First-principles data

r2SCAN run on YSi3N5 in P212121 (remark: signs depend on the cell's orientation) finished: r63 (electronic contribution) = 0.20 pm/V, r52 (electronic contribution) = 0.20 pm/V, r41 (electronic contribution) = 0.20 pm/V